Calculated properties

DFT (PBEsol) gives Ag1 As1 I1 Sb1 [#26] a unit-cell volume (8 atoms) of 216.4 Å³.

r2SCAN+rVV10 predicts that ThSc3P4 [Cmmm] has a unit-cell volume (Z = 2) of 327.5 Å³.

r2SCAN meta-GGA gives Al1 Pt2 [#62] a unit-cell volume of 175.1 Å³, a number of atoms in the cell of 12 and a volume per atom of 14.59 Å³.

r2SCAN meta-GGA gives Mo1 Na4 O5 [#79] a unit-cell volume (20 atoms) of 247.8 Å³.

r2SCAN+rVV10 gives As3 Ge2 Si1 [#12] a unit-cell volume (24 atoms) of 562.1 Å³.

r2SCAN meta-GGA gives CoAu2CuSn2 [Immm] (remark: not the ground state; doubtful) a unit-cell volume (Z = 2) of 214.1 Å³.

PET-MAD-S 1.6 (machine-learned potential) gives Hg1 S2 Sn1 [#160] a unit-cell volume (hexagonal axes, Z = 3) of 319.5 Å³.

PET-OMat-S+D3(BJ) (machine-learned potential) gives Bi1 Sb3 Te6 [#6] a unit-cell volume (Z = 1) of 324.5 Å³ and a volume per atom of 32.45 Å³.

MACE-MPA-0 (machine-learned potential) gives marcasite-type RuSb$_{2}$ a unit-cell volume of 130.1 Å³ and a number of formula units Z of 2.

r2SCAN meta-GGA predicts that LaHg11 [I41/amd] has a unit-cell volume of 1285 Å³, a number of atoms in the cell of 48 and a volume per atom of 26.77 Å³.

PET-MAD-S 1.6 (machine-learned potential) predicts that Ba1 Cl1 N1 Sr1 [#160] has a unit-cell volume (hexagonal axes, Z = 3) of 305.4 Å³.

DFT (PBEsol) gives SrGa2SiN4 [I-42m] a unit-cell volume of 193.0 Å³ and a number of atoms in the cell of 16.